Computed values

At the DFT-LDA level, ScGa2AlN4 (Cmmm, no. 65) shows a mean electron effective mass of 0.21 m_e.

According to DFT (PBE), Cs3KI4 (Pm-3m, no. 221) has a mean electron effective mass of 0.37 m_e.

At the DFT (PBEsol) level, TaNbO5 (P-1, no. 2) (remark: doubtful) shows a mean electron effective mass of 1.54 m_e.

According to r2SCAN meta-GGA, Al2PAs (P3m1, no. 156) (+2.4% biaxial strain in the (11-20) plane, other dimensions held) has a mean electron effective mass of 0.33 m_e.

According to r2SCAN+rVV10, Pb3SnSe3I2 (P3m1, no. 156) has a mean electron effective mass of 0.36 m_e.

According to WC, HfNiGe (F-43m, no. 216) (-3.6% biaxial strain in the (001) plane, other dimensions held) (remark: doubtful) has a mean electron effective mass of 0.63 m_e.

At the DFT (PBE) level, zinc-blende magnesium telluride shows a mean electron effective mass of 0.17 m_e.

At the PBEsol+D3(BJ) level, CdAlS2Cl (P2/m, no. 10) (at 4.5 GPa) (remark: doubtful) shows a mean electron effective mass of 0.28 m_e.

At the DFT-LDA level, BaSrZr2O6 (Amm2, no. 38) (+0.5% uniaxial strain along [001]) shows a mean electron effective mass of 0.52 m_e.

According to r2SCAN meta-GGA, CuAuI2 (Pccm, no. 49) has a mean electron effective mass of 0.24 m_e.

According to DFT (PBE), Al3PAs2 (I-4m2) (remark: doubtful) has a mean electron effective mass of 0.32 m_e.

According to DFT (PBEsol), cubic boron arsenide (+1.6% biaxial strain in the (111) plane, other dimensions held) has a mean electron effective mass of 0.30 m_e.

According to r2SCAN meta-GGA, InCrHf2Se6 (R-3, no. 148) has a mean electron effective mass of 0.58 m_e.

According to r2SCAN meta-GGA, TlHS (I4/m, no. 87) has a mean electron effective mass of 0.37 m_e.

According to r2SCAN meta-GGA, SrAcAlSnO6 (R3) has a mean electron effective mass of 0.39 m_e.

When unstrained SiC (3C, F-43m) is measured, the electron mass is 0.32 m_e (conductivity). At the DFT (PBE) level, 3C-silicon carbide (F-43m, no. 216) (+1% biaxial strain in the (110) plane) (remark: doubtful) shows a mean electron effective mass of 0.30 m_e.

According to mBJ, NaNCO (R3m, no. 160) (+1.5% biaxial strain in the (0001) plane, other dimensions held) has a mean electron effective mass of 0.71 m_e.

At the DFT (PBEsol) level, BaSr2Al3Si3H3 (R3, no. 146) shows a mean electron effective mass of 0.26 m_e.

According to LAK, AlB2N2P (P3m1) has a mean electron effective mass of 0.42 m_e.

At the DFT (PBEsol) level, KLi3I4 (Pm-3m, no. 221) shows a mean electron effective mass of 0.31 m_e.

At the DFT-LDA level, BaAgSF (P4/nmm, no. 129) shows a mean electron effective mass of 0.34 m_e.

According to r2SCAN meta-GGA, CuAu-ordered GaAlAs2 (P-4m2) (+1.6% uniaxial strain along [001]) has a mean electron effective mass of 0.16 m_e.

At the r2SCAN meta-GGA level, perovskite cesium cadmium fluoride (+1% biaxial strain in the (001) plane) shows a mean electron effective mass of 0.42 m_e.

According to DFT (PBE), rock-salt strontium selenide (Fm-3m, no. 225) (-0.8% uniaxial strain along [110]) (remark: doubtful) has a mean electron effective mass of 0.38 m_e.